First-principles data

When a random mixed crystal of Sr1.333Ba0.667Ti6O13 (C2/m, #12) is calculated with r²SCAN+U, the mean atomic volume is 12.5 Å³ per atom. When Bi12NiO20 (I23, #197) is calculated with r2SCAN, the mean atomic volume is 16.0 Å³ per atom. We ran PBEsol on ordered Cs2.5K0.5As (P-6m2, #187) and found that its mean atomic volume is 44.5 Å³ per atom. We ran r²SCAN+rVV10 on AlGeTe3 (P-31m, #162) and found that its mean atomic volume is 29.9 Å³ per atom. When Ba6Ni2In (Immm, #71) is calculated with r2SCAN, the mean atomic volume is 40.7 Å³ per atom. We ran r2SCAN on Sr2LuOsO6 (P2_1/c, #14) and found that its mean atomic volume is 13.4 Å³ per atom. We ran r2SCAN on LaZnGa3 (I4mm, #107) and found that its mean atomic volume is 19.9 Å³ per atom. We ran PET-OMat-S (machine-learned potential) on SbP (C2/m) (at 0.5 GPa) and found that its mean atomic volume is 27.7 Å³ per atom.